Calculated properties

1. defect pyrochlore CsW2O6, (210) surface plane: r2SCAN meta-GGA specific surface energy 0.63 J m⁻²
2. half-Heusler ZrCoBi, (100) surface plane, top layer a half-occupied layer of Co, then ZrBi: r2SCAN meta-GGA specific surface energy 1.71 J m⁻²
3. intermetallic Pr3Mn4Sn4 [Immm, No. 71], (100) surface plane, top layer Pr3Mn4Sn4, then Pr3Mn4Sn4: r2SCAN meta-GGA specific surface energy 1.22 J m⁻²
4. B2SO6 [R32, No. 155], (12-32) surface plane: r2SCAN+rVV10 specific surface energy 0.24 J m⁻²
5. intermetallic La2CuIn [Fm-3m, No. 225], (111) surface plane: DFT (PBEsol) specific surface energy 0.83 J m⁻²
6. C49 HfSi2 [Cmcm], (001) surface, ending in half a plane of HfSi2 over HfSi2: r2SCAN meta-GGA specific surface energy 1.57 J m⁻²
7. Hf2Ta2C3 (hafnium tantalum carbide) [R3m, No. 160], (11-20) surface plane, 4.8 Å slab: PET-OMAD-S (machine-learned potential) specific surface energy 3.26 J m⁻²
8. Al8SbAs7 [F-43m, No. 216], (100) surface plane: r2SCAN meta-GGA specific surface energy 1.12 J m⁻²